Within hybrid DFT (HSE06), Cs2K2ZnSb2 (R-3m) is found to have a theoretical band gap of 1.40 eV. Within DFT-PBEsol, RhSr3N3(0001) (P63/m) (d_slab = 7.9 Å) is found to have a theoretical band gap of 0.00 eV. Ba6SbP5 (P31m) was studied in DFT (r2SCAN), where its theoretical band gap equals 0.78 eV. MnNi2 (C2/m) was studied in DFT (r2SCAN), where its theoretical band gap equals 0.00 eV. Within rVV10, an ultrathin sheet of Bi2MgTe4 (R-3m) (1 monolayer) is found to have a theoretical band gap of 1.00 eV. Within DFT (r2SCAN), chalcopyrite-type zinc tin antimonide (remark: without spin-orbit coupling) is found to have a theoretical band gap of 0.18 eV. Measurements on ZnSnSb2 (I-42d) find a band gap of 0.4 eV (chalcopyrite). Within hybrid DFT (HSE06), Pb2SrN2 (P-3m1) (using the SrCa2N2 cell parameters) is found to have a theoretical band gap of 0.45 eV. Within hybrid DFT (HSE06), Cu2FeO5B (P21/c) is found to have a theoretical band gap of 3.16 eV. LiAlTa2O5 (P-6c2) was studied in DFT (r2SCAN), where its theoretical band gap equals 0.51 eV. Li5NiOF5 (P4/mmm) was studied in hybrid DFT (HSE06), where its theoretical band gap equals 4.61 eV. Within hybrid DFT (HSE06), AlPt5Mg4(101) (P4/mmm) (d_slab = 8.6 Å) is found to have a theoretical band gap of 0.00 eV. Within hybrid DFT (HSE06), CuSr2(100) (I4/mmm) (d_slab = 9.5 Å) is found to have a theoretical band gap of 0.00 eV. RuFeZn4 (Pmmm) was studied in DFT (r2SCAN), where its theoretical band gap equals 0.00 eV. hexagonal tantalum diboride (+3.6% shear deformation between [0001] and [11-20]) was studied in DFT (r2SCAN), where its theoretical band gap equals 0.00 eV. In experiments on unstrained TaB2 (P6/mmm), the band gap is 0 eV (metallic, no gap). Within HSE06@PBE, Ba2LuTaO6 (P4/mmm) is found to have a theoretical band gap of 2.82 eV. CrNbP (P-62m) was studied in PBEsol+DMFT, where its theoretical band gap equals 0.00 eV. Within HSEsol, C8H10 (Pbca) (-4.5% biaxial strain in (100), no Poisson relaxation) is found to have a theoretical band gap of 6.75 eV. MnSc2S4 (Fd-3m) was studied in hybrid DFT (HSE06), where its theoretical band gap equals 2.36 eV. Within PBEsol+DMFT, Ti2S3Se (P3m1) is found to have a theoretical band gap of 0.00 eV. Within DFT (r2SCAN), the (110) surface of Sc6S5 (C2/m) (5.2 Å film) is found to have a theoretical band gap of 0.00 eV. Ru2MnV (P4/mmm) was studied in DFT (r2SCAN), where its theoretical band gap equals 0.00 eV. Within HISS, chalcopyrite CuBSe2(110) (I-42d) (d_slab = 3.7 Å) is found to have a theoretical band gap of 3.41 eV. Within hybrid DFT (HSE06), InN (F-43m) (+0.8% biaxial strain in the (001) plane) is found to have a theoretical band gap of 0.48 eV. In the lab, unstrained InN (zincblende, F-43m) shows a band gap of 0.61 eV (direct). Within hybrid DFT (HSE06), Na2SrCeCl8 (P2/m) is found to have a theoretical band gap of 2.08 eV. Within DD-r2SCANH with spin-orbit coupling, rutile-type zirconia is found to have a theoretical band gap of 6.03 eV. Experimentally, ZrO2 (phase not stated) has a band gap of 5.8 eV. B-V2O5 (C2/c) was studied in hybrid DFT (HSE06), where its theoretical band gap equals 2.54 eV. Experiment gives V2O5 (phase not stated) an optical gap of 2.2 eV (undoped). In4Ga2P3Bi3 (Pmm2) was studied in r2SCAN+D4, where its theoretical band gap equals 0.00 eV. Sr4Ge3Si (Pmm2) was studied in hybrid DFT (HSE06), where its theoretical band gap equals 0.00 eV. ScSeCl (Pmmn) was studied in CAM-B3LYP, where its theoretical band gap equals 5.17 eV. Within DD-RSH-CAM, AlSc5N6 (Cmmm) is found to have a theoretical band gap of 1.37 eV. CdAgSeF (P4/nmm) was studied in hybrid DFT (HSE06), where its theoretical band gap equals 0.00 eV. Within hybrid DFT (HSE06), BaB2C2 (I4/mcm) is found to have a theoretical band gap of 0.41 eV.